DFT results

According to r2SCAN meta-GGA, LaInS3 in Pnma has a high-frequency dielectric constant of 8.03, an ionic contribution to the dielectric constant of 16.0, a RI of 2.83, a birefringence δ of 0.056, a sub-gap reflectivity R of 0.229 and a high-frequency polarizability α_∞ of 18.6 Å³ per formula unit.
According to HSE06 hybrid DFT, AgCuIn2Sn2S8 in Imm2 has a high-frequency dielectric constant of 7.11, a RI of 2.67, a birefringence δ of 0.044, a sub-gap reflectivity R of 0.207 and a high-frequency polarizability α_∞ of 48.7 Å³ per formula unit.
According to HSE06+D3, As2Te2Se in #166 has a high-frequency dielectric constant of 38.67, a lowest optical phonon frequency ω_opt(Γ) of 57 cm-1 and an ω_max(Γ) with LO–TO splitting of 237 cm-1.
According to HSE06 hybrid DFT, Ruddlesden–Popper SrDy2Al2O7 has a high-frequency dielectric constant of 3.71, a RI of 1.93, a birefringence δ of 0.008, a sub-gap reflectivity R of 0.100 and a high-frequency polarizability α_∞ of 15.0 Å³ per formula unit.
According to r2SCAN meta-GGA, Na2Sm2Ti3O10 (sodium samarium titanium oxide) in #139 (remark: has imaginary modes) has a high-frequency dielectric constant of 4.60, a RI of 2.15, a birefringence δ of 0.154, a sub-gap reflectivity R of 0.133, a high-frequency polarizability α_∞ of 26.7 Å³ per formula unit and a maximum polar-mode LO frequency ω_LO of 910 cm-1.
According to HSE06 hybrid DFT, ScTaVO6 (scandium tantalum vanadium oxide) in #102 has a high-frequency dielectric constant of 5.33, a RI of 2.31, a birefringence δ of 0.044, a sub-gap reflectivity R of 0.156 and a high-frequency polarizability α_∞ of 14.1 Å³ per formula unit.
At the r2SCAN and r2SCAN+rVV10 level, ZnIn2Te4 in I-4 shows a high-frequency dielectric constant of 8.73, an ionic contribution to the dielectric constant of 2.92, a RI of 2.95, a birefringence δ of 0.030, a sub-gap reflectivity R of 0.244 and a high-frequency polarizability α_∞ of 40.2 Å³ per formula unit.
According to HSE06 hybrid DFT, SiSeS in #65 has a high-frequency dielectric constant of 4.59, a RI of 2.14, a birefringence δ of 0.463, a sub-gap reflectivity R of 0.132 and a high-frequency polarizability α_∞ of 9.66 Å³ per formula unit.
At the HSE06 hybrid DFT level, Ba2CrMoO6 (barium chromium molybdenum oxide) in #139 shows a high-frequency dielectric constant of 5.45, a RI of 2.33, a birefringence δ of 0.027, a sub-gap reflectivity R of 0.160 and a high-frequency polarizability α_∞ of 18.4 Å³ per formula unit.
According to r2SCAN and r2SCAN+rVV10, Ca2MgSb2 in Cmc21 has a high-frequency dielectric constant of 9.24, an ionic contribution to the dielectric constant of 7.52, a RI of 3.04, a birefringence δ of 0.052, a sub-gap reflectivity R of 0.255 and a high-frequency polarizability α_∞ of 25.9 Å³ per formula unit.
At the HSE06 hybrid DFT level, MgSc2HfS6 (magnesium scandium hafnium sulfide) in #146 shows a high-frequency dielectric constant of 6.50, a RI of 2.55, a birefringence δ of 0.021, a sub-gap reflectivity R of 0.191 and a high-frequency polarizability α_∞ of 32.5 Å³ per formula unit.
At the HSE06 hybrid DFT level, BaAg2GeTeS3 in #1 shows a high-frequency dielectric constant of 6.33, a RI of 2.52, a birefringence δ of 0.233, a sub-gap reflectivity R of 0.186 and a high-frequency polarizability α_∞ of 31.0 Å³ per formula unit.
At the HSE06 hybrid DFT level, Sr2InWO6 (strontium indium tungsten oxide) in #14 shows a high-frequency dielectric constant of 4.26, a RI of 2.06, a birefringence δ of 0.003, a sub-gap reflectivity R of 0.120 and a high-frequency polarizability α_∞ of 16.6 Å³ per formula unit.
According to HSE06 hybrid DFT, K5Na(S2O6)2Cl2 in #128 has a high-frequency dielectric constant of 2.30, a RI of 1.52, a birefringence δ of 0.016, a sub-gap reflectivity R of 0.042 and a high-frequency polarizability α_∞ of 30.2 Å³ per formula unit.
According to B3LYP, B1 NaF has a high-frequency dielectric constant of 1.77. In experiments on NaF (Fm-3m), the electronic permittivity is 1.7 (square of refractive index).
At the r2SCAN and r2SCAN+rVV10 level, BaCa2P2 (barium calcium phosphide) in #164 shows a high-frequency dielectric constant of 6.10, an ionic contribution to the dielectric constant of 7.73, a RI of 2.47, a birefringence δ of 0.049, a sub-gap reflectivity R of 0.179 and a high-frequency polarizability α_∞ of 23.0 Å³ per formula unit.